Calculated properties

Compound; Symmetry; System; Theory; Remark; Result
Zr3O; P6322; (10-10) surface plane, terminated by Zr2O over 2 Zr; r²SCAN; -; "outward relaxation of surface O atoms relative to the slab center -0.12 Å; outward relaxation of surface Zr atoms relative to the slab center -0.14 Å"
PdDy2BaO5; P4/mbm; (100) surface plane, terminated by Dy over 2 O; r²SCAN; -; outward relaxation of surface Dy atoms relative to the slab center -0.28 Å
CdNi4Lu; F-43m; (100) surface plane, terminated by a half layer of Cd over 2 Ni; r²SCAN; -; outward relaxation of surface Cd atoms relative to the slab center -0.06 Å
Ru4Al13; C2/m; (010) surface, ending in 2 Ru over half a plane of Al, 2 Al, 8 Al and Ru8Al17; r²SCAN; -; outward relaxation of surface Ru atoms relative to the slab center -0.31 Å
W2O2(PO4)(P2O7); P-1; (01-1) surface, ending in O over O (out of 3 O), WOP, O, 2 O (out of 3 O) and O; r2SCAN+U; -; outward relaxation of surface O atoms relative to the slab center -0.02 Å
Ni2ZrSi2; I4/mmm; (103) surface plane, terminated by Ni over Si; r²SCAN; -; outward relaxation of surface Ni atoms relative to the slab center -0.28 Å
Ni3O4; Fd-3m; (111) surface plane, terminated by a half layer of Ni over Ni and 4 O; r²SCAN; -; outward relaxation of surface Ni atoms relative to the slab center -0.10 Å
YMnRuGe2; I-4m2; (001) surface, ending in half a plane of Y over Ge; r²SCAN; -; outward relaxation of surface Y atoms relative to the slab center -0.50 Å
IrMnLaSi2; I-4m2; (001) surface plane, terminated by a half layer of La over Si; r²SCAN; -; outward relaxation of surface La atoms relative to the slab center -0.25 Å
Sr2Ru3O8; C2/m; (100) surface, ending in Sr over 4 O; r²SCAN; The ionisation energy lies outside the usual range, so it may be wrong; outward relaxation of surface Sr atoms relative to the slab center -0.41 Å
Hg3MgSe4; I-42m; (001) surface plane, terminated by a half layer of Hg over 2 Se; r2SCAN+rVV10; -; outward relaxation of surface Hg atoms relative to the slab center -1.32 Å
chromyl fluoride; P21/c; (001) surface plane, terminated by F over O; r2SCAN+rVV10; -; outward relaxation of surface F atoms relative to the slab center -0.18 Å